r²SCAN gives CeRuSnH2 (P63/mmc) an energy above the convex hull of 15 meV per atom, a cohesive energy (E_coh) of 4.17 eV atom⁻¹, a density of states at the Fermi level of 0.49 per eV per atom, a band-structure Sommerfeld coefficient γ_band of 5.75 mJ/(mol K²), a D_calc of 7.85 g/cc and a formation energy with SOC of -0.533 eV atom⁻¹.
r²SCAN predicts that the Ca-La-Cu compound Ca2LaCu9 (No. 166) has an energy above the convex hull of 17 meV per atom, a cohesive energy (E_coh) of 3.71 eV atom⁻¹, a density of states at the Fermi level of 0.51 per eV per atom, a band-structure Sommerfeld coefficient γ_band of 14.5 mJ/(mol K²) and a D_calc of 6.74 g/cc.